DFT-HSE06 run on Ni4Au in C2/m (remark: doubtful: the cell isn't fully relaxed) finished: theoretical band gap = 0.00 eV
DFT-PBEsol run on LaCo2Zn5, (010) thin film, film thickness ~7 Å, plane indexed on the ordered lattice finished: theoretical band gap = 0.00 eV
DFT-r2SCAN run on HfZrPdZn in P4mm finished: theoretical band gap = 0.00 eV
DFT-HSE06 run on Sr4CaYCu4Ga2O14 in C2 finished: theoretical band gap = 0.00 eV
DFT-HSE06 run on Ba2YCoO5 in P21/c finished: theoretical band gap = 3.31 eV
SCAN+rVV10 run on CdBe4S2Se3 in Imm2, -1.5% uniaxial strain along [010] finished: theoretical band gap = 2.48 eV
DFT-HSE06 run on K2URuO6 in Fm-3m finished: theoretical band gap = 0.92 eV
DFT-HSE06 run on Lu2Ru0.25Ti1.75O7 in Fd-3m, chemically disordered alloy (remark: The cell didn't keep the structure that is given, since the atoms of one kind of site moved 0.18 Å together, so its values are those of a distorted form) finished: theoretical band gap = 2.46 eV
DFT-HSE06 run on ordered Ba0.5Sr0.5Cl2 in P4/mmm, biaxially strained by +2.4% in the (110) plane, cell otherwise fixed finished: theoretical band gap = 6.24 eV
DFT-r2SCAN run on Sc3Pt2AuIn3 in P-62m finished: theoretical band gap = 0.00 eV
DFT-r2SCAN run on BaAuGaSn2 in I4mm finished: theoretical band gap = 0.00 eV
DFT-HSE06 run on AgC6F5 in Cmcm finished: theoretical band gap = 3.99 eV
BEEF-vdW run on tetragonal KO2 in I4/mmm finished: theoretical band gap = 0.00 eV
DFT-r2SCAN run on Be2SeTe in I-42d finished: theoretical band gap = 2.62 eV
DFT-HSE06 run on Ca2CrN2 in C2/m finished: theoretical band gap = 0.39 eV
HISS+SOC run on LaIrAg in Imma finished: theoretical band gap = 0.00 eV
DFT-HSE06 run on KPbAcO3 in P21/m finished: theoretical band gap = 3.13 eV
DFT-r2SCAN run on Tb2Mg in I4/mmm (remark: 4f levels left out) finished: theoretical band gap = 0.00 eV
DFT-HSE06 run on CuFe2HfC2O4F12 in C2/c finished: theoretical band gap = 4.39 eV
DD-PBE0 run on C6Br6 in P21/c finished: theoretical band gap = 4.38 eV
DFT-HSE06 run on Pd2PoO4 in I41/a finished: theoretical band gap = 1.56 eV
r2SCAN+rVV10 run on K2Au2NpTe4 in C2/m finished: theoretical band gap = 0.00 eV
DFT-HSE06 run on LuInO3 in Pnma, (100) slab, 11.4 Å thick finished: theoretical band gap = 3.23 eV
DFT-HSE06 run on La2Pd3Sn4Ge in P-4m2 finished: theoretical band gap = 0.00 eV